Calculated properties

Calculations on InGa2BP4 (P1) with r2SCAN yield a cell volume of 308.4 Å³ and a number of formula units Z of 2.

With r2SCAN+rVV10, we obtain for MgRuB (Fddd) a cell volume of 622.6 Å³, a number of formula units Z of 16 and a volume per atom of 12.97 Å³.

With LDA, we obtain for UO2F2 (R-3m) a cell volume (hexagonal axes) of 218.2 Å³ and a number of atoms in the cell of 15.

With r2SCAN, we obtain for RbNaI2O6 (Pm) a cell volume of 184.1 Å³, a number of formula units Z of 1 and a volume per atom of 18.41 Å³.

With PBEsol, we obtain for HfTi2In3 (P-3m1) a cell volume of 118.0 Å³ and a number of atoms in the cell of 6.

Calculations on MgCo7 (Im-3m) with r2SCAN yield a cell volume (Z = 2) of 184.2 Å³ and a volume per atom of 11.51 Å³.

With rVV10, we obtain for C7H7N5O2S (P-1) a cell volume of 459.3 Å³ and a number of atoms in the cell of 44.

With r2SCAN, we obtain for BaInSiF (P4/nmm) a cell volume of 190.9 Å³ and a number of formula units Z of 2.

With LDA, we obtain for CaCd2Sb2 (P-3m1) a cell volume of 133.5 Å³, a number of atoms in the cell of 5 and a volume per atom of 26.71 Å³.

With r2SCAN, we obtain for Li2O (P42/mnm) a cell volume of 56.17 Å³ and a number of atoms in the cell of 6.

With SevenNet-0 (machine-learned potential), we obtain for Ti2MoRu (P4/mmm) a cell volume of 61.02 Å³ and a number of atoms in the cell of 4.

Calculations on SrPdAuSi2 (F222) with r2SCAN yield a cell volume of 382.0 Å³ and a number of atoms in the cell of 20.